Q: What does PBE give for Pt/Rh(111) (ε = +0.5%, T = 180 °C, p = 100 Pa) (remark: counted from water less hydrogen)?
A: The energy of adsorbed O is 1.88 eV.